Computed values

HgZnSSe (R3m) | LAK | cell volume (hexagonal axes): 305.5 Å³ | number of formula units Z: 3 | volume per atom: 25.46 Å³
CuBr (P63/mmc) | DFT-LDA | cell volume: 78.76 Å³ | number of formula units Z: 2
NH4F (P-43m) | rev-vdW-DF2 | cell volume (Z = 1): 35.22 Å³
LaI₂ (I4/mmm) | r2SCAN meta-GGA | cell volume: 229.7 Å³ | number of atoms in the cell: 6
RbGdSiS₄ (P2₁) | r²SCAN+rVV10 | cell volume: 356.0 Å³ | number of formula units Z: 2
Nb₂CrN₃ (P-6m2) | SevenNet-l3i5 (machine-learned potential) | cell volume: 121.9 Å³ | number of formula units Z: 2
VRu₂Pd (P6₃/mmc) | r2SCAN meta-GGA | cell volume: 111.7 Å³ | number of atoms in the cell: 8 | volume per atom: 13.96 Å³
MgB₂O₄ (C2/c) | DFT (PBEsol) | cell volume (Z = 4): 220.2 Å³
TaMo₇ (Cmmm) | HISS | cell volume: 249.8 Å³ | number of formula units Z: 2 | volume per atom: 15.61 Å³
fluorite-type MgF2 (Fm-3m) | PET-OMAD-S (machine-learned potential) | cell volume: 120.1 Å³ | number of formula units Z: 4
PbB₁₂H₁₂ (P31c) | r2SCAN meta-GGA | cell volume: 495.0 Å³ | number of atoms in the cell: 50
Ca₂Au₂Ag₃ (C2/m) | r2SCAN meta-GGA | cell volume: 304.7 Å³ | number of formula units Z: 2
Hf₂NbIrO₈ (Cmm2) | DFT (PBEsol) | cell volume (24 atoms): 283.7 Å³
Ta₂O₃Cl₄ (C2/m) | r²SCAN+rVV10 | cell volume (Z = 4): 754.2 Å³
Ag₂In₂SeSTe₂ (C2) | DFT (PBEsol) | cell volume: 464.0 Å³ | number of formula units Z: 2
InGaSe₃ (P6₃/mmc) | SevenNet-0 (machine-learned potential) | cell volume: 258.1 Å³ | number of atoms in the cell: 10
CoRhAl₆ (P-6m2) | r2SCAN meta-GGA | cell volume (8 atoms): 116.1 Å³
Co₄IrPt₄ (Cmmm) | r2SCAN meta-GGA | cell volume: 487.4 Å³ | number of formula units Z: 4
SrZrBi₂O₈ (C2/m) | PBE0+SOC | cell volume (24 atoms): 342.1 Å³
Fe₂Mn₃Ni₃ (Pmmm) | PET-OMat-S (machine-learned potential) | cell volume (Z = 1): 90.21 Å³
ZnHg₃Se₄ (Amm2) | HSE06 hybrid DFT | cell volume: 443.6 Å³ | number of formula units Z: 2
CuAuCdO (P4mm) | r2SCAN meta-GGA | cell volume (80 atoms): 1111 Å³ | volume per atom: 13.89 Å³
InB4PSb4 (I-4) | SCAN+rVV10 | cell volume: 377.6 Å³ | number of formula units Z: 2
TiTaGaC (R3m) | r2SCAN meta-GGA | cell volume (hexagonal axes, 12 atoms): 166.4 Å³ | volume per atom: 13.87 Å³